{"compound": "α-Al₂O₃", "space_group": "R-3c", "system": "Si–Si defect pair (SiAl–SiAl)", "method": "HSE06 hybrid DFT", "remark": "shallow levels aren't counted", "highest stable charge state q_max [e]": 2, "most negative stable charge state [e]": -2}
{"compound": "HfO2", "space_group": "Pca21", "system": "Sr on Hf's site", "method": "HSE06 hybrid DFT", "remark": "the host may rearrange around Sr_Hf(+2); shallow levels aren't counted", "highest stable charge state q_max [e]": 2}
{"compound": "baddeleyite (ZrO₂)", "system": "Ca-on-Zr substitution (CaZr)", "method": "HSE06 hybrid DFT", "remark": "the host may rearrange around Ca_Zr(0); shallow levels aren't counted", "highest stable charge state q_max [e]": 0}
{"compound": "4H-SiC", "system": "H–H defect pair (Hᵢ–Hᵢ)", "method": "HSE06 hybrid DFT", "remark": "shallow levels aren't counted", "highest stable charge state q_max [e]": 2, "most negative stable charge state [e]": -2}
{"compound": "C-type Y₂O₃", "system": "yttrium–oxygen divacancy (VY–VO)", "method": "HSE06 hybrid DFT", "remark": "the host may rearrange around v_O–v_Y(+3); shallow levels aren't counted", "highest stable charge state q_max [e]": 3}